Calculated properties

crystal & symmetry & method & result \\
\hline
CsYbAlTe$_{3}$ & Cmcm & r2SCAN+rVV10 & conventional cell volume (24 atoms) 878.9 Å³ \\
BAlN$_{2}$ & P-4m2 & DFT-PBE & cell volume V 32.77 Å³; number of atoms in the cell 4; volume per atom 8.193 Å³ \\
LiK$_{3}$S$_{2}$ & P-4m2 & hybrid DFT (HSE06) & unit cell volume 180.6 Å³; number of formula units Z 1 \\
LaLu$_{5}$Sc$_{2}$O$_{12}$ & Cm & MACE-MPA-0+D3(BJ) (machine-learned potential) & cell volume (Z = 2) 527.0 Å³ \\